With DFT (r2SCAN), we obtain for ZnAu6Pd5 (space group No. 71) a ρλ figure of merit along the worst transport axis of 15.8 ×10⁻¹⁶ Ω m².

With DFT (r2SCAN), we obtain for Al6MgSc5 (space group No. 71) a ρλ figure of merit along the worst transport axis of 34.0 ×10⁻¹⁶ Ω m².

Calculations on Y2NbMnSi2 (space group P-4m2) with DFT (r2SCAN) yield a ρλ figure of merit along the worst transport axis of 30.7 ×10⁻¹⁶ Ω m² and a spin polarization of the current of 22 %.

With DFT (r2SCAN), we obtain for Mo2VTi (space group No. 123) a ρλ figure of merit along the worst transport axis of 5.60 ×10⁻¹⁶ Ω m².

With DFT (r2SCAN), we obtain for TaLa2N3 (space group No. 15) a ρλ figure of merit along the worst transport axis of 155 ×10⁻¹⁶ Ω m².

With DFT (r2SCAN), we obtain for PdCo7 (space group No. 187) a ρλ figure of merit along the worst transport axis of 10.5 ×10⁻¹⁶ Ω m² and a spin polarization of the current of 69 %.

Calculations on Fe5VSc2B2 (space group No. 127) with DFT (r2SCAN) yield a ρλ figure of merit along the worst transport axis of 78.4 ×10⁻¹⁶ Ω m².

Calculations on Ni2MgY (space group No. 38) with DFT (r2SCAN) yield a ρλ figure of merit along the worst transport axis of 31.0 ×10⁻¹⁶ Ω m².

Calculations on Sn2AuCa (space group No. 63) with DFT (r2SCAN) yield a ρλ figure of merit along the worst transport axis of 26.5 ×10⁻¹⁶ Ω m².

Calculations on BaZn2Al2 (space group I4/mmm) with DFT (r2SCAN) yield a ρλ figure of merit along the worst transport axis of 21.1 ×10⁻¹⁶ Ω m².

With r²SCAN+U, we obtain for YNiO3 (yttrium nickelate) (space group No. 167) a ρλ figure of merit along the worst transport axis of 35.3 ×10⁻¹⁶ Ω m² and a spin polarization of the current of 100 %.

Calculations on AgCuPd3 (space group No. 2) with DFT (r2SCAN) yield a ρλ figure of merit along the worst transport axis of 16.5 ×10⁻¹⁶ Ω m².

Calculations on La3Ir2O (space group C2/c) with DFT (r2SCAN) yield a ρλ figure of merit along the worst transport axis of 50.2 ×10⁻¹⁶ Ω m².

Calculations on Al7Ni5Ca (space group No. 44) with DFT (r2SCAN) yield a ρλ figure of merit along the worst transport axis of 20.2 ×10⁻¹⁶ Ω m².

Calculations on Nb2NiIr (space group P4/mmm) with DFT (r2SCAN) yield a ρλ figure of merit along the worst transport axis of 7.10 ×10⁻¹⁶ Ω m².

Calculations on SnPd3Ca2Ge4 (space group No. 115) with DFT (r2SCAN) yield a ρλ figure of merit along the worst transport axis of 25.4 ×10⁻¹⁶ Ω m².

Calculations on HfRhAu2 (space group Pmmn) with DFT (r2SCAN) yield a ρλ figure of merit along the worst transport axis of 21.3 ×10⁻¹⁶ Ω m².

Calculations on InNi5As (space group No. 123) with DFT (r2SCAN) yield a ρλ figure of merit along the worst transport axis of 36.1 ×10⁻¹⁶ Ω m².

Calculations on La8P3OS4 (space group No. 166) with r²SCAN+rVV10 yield a ρλ figure of merit along the worst transport axis of 24.5 ×10⁻¹⁶ Ω m².

With DFT (r2SCAN), we obtain for TiMo2S4 (space group C2/m) a ρλ figure of merit along the worst transport axis of 226 ×10⁻¹⁶ Ω m².

With DFT (r2SCAN), we obtain for ZnPd6Ti5 (space group No. 71) a ρλ figure of merit along the worst transport axis of 21.5 ×10⁻¹⁶ Ω m².

With DFT (r2SCAN), we obtain for OsLaGe3 (space group No. 107) a ρλ figure of merit along the worst transport axis of 25.7 ×10⁻¹⁶ Ω m².

Calculations on Zr2TiPdN (space group P4/mmm) with DFT (r2SCAN) yield a ρλ figure of merit along the worst transport axis of 14.0 ×10⁻¹⁶ Ω m² and a spin polarization of the current of -11 %.

With DFT (r2SCAN), we obtain for Mg6Ca2Ge3 (space group No. 189) a ρλ figure of merit along the worst transport axis of 59.3 ×10⁻¹⁶ Ω m².